Calculated properties

Q: What does r²SCAN give for Mn₃Sc₃Se₈ (space group R-3m, #166)?
A: The volume is 24 Å³ per atom.

Task: estimate the r²SCAN result for EuAuAl₆ (space group P4/mmm, #123).
Answer: mean Bader charge (Eu) 1.24 e, mean Bader charge (Au) -3.65 e and mean Bader charge (Al) 0.49 e